Crystal; Symmetry; Case; Functional; Result
Pd3 Se2; C2/c, monoclinic; -; DFT-r2SCAN; "width of hyperbolic range 0.00 eV; mean interband ε2 from 800 to 2500 nm 37"
F11 Hf2 Na1 V1; C2/m, monoclinic; -; r2SCAN+U; mean spins with what they induce (V) 3 μB
Ag1 Ge2 Pd1 Sr1; I4̄m2, tetragonal; -; DFT-r2SCAN; "electrons per atom (filled shells, Ge 4p) 3.2; band centre from the Fermi level (filled shells, Ge 4p) -2.81 eV"
ordered Mg₀.₈Zn₀.₂Se; R3m, rhombohedral; at T = 300 K; r2SCAN+rVV10; "lattice thermal conductivity within one 100 nm grain (a) 8.8 W/(m K); lattice thermal conductivity within one 100 nm grain (b) 8.8 W/(m K); lattice thermal conductivity within one 100 nm grain (c) 5.0 W/(m K)"
Ti6IrCu; I4/mmm; -; DFT-r2SCAN; "absorption of a small sphere in water (400 to 700 nm) 14 μm²/μm³; absorption of a small sphere in water (700 to 1350 nm) 4.1 μm²/μm³"
LaScO₃(100) covered by RbAu(110); -; -; r2SCAN+rVV10; "work of separation 0.87 J/m²; shortest distance across 2.82 Å; interface dipole -1.22 eV"
Cs2 O4 U1; I4/mmm, tetragonal; +2.25% (001) biaxial strain, out-of-plane dimension fixed; optB88-vdW; "energy relative to the unstrained cell 9.855 meV/atom; mean in-plane stress, positive in tension 3.416 GPa"
MgWO₄(010) covered by AlGaN₂(010) [wurtzite (10-10)]; -; -; r2SCAN+rVV10; "work of separation 1.57 J/m²; shortest distance across 2.02 Å; interface dipole 1.13 eV"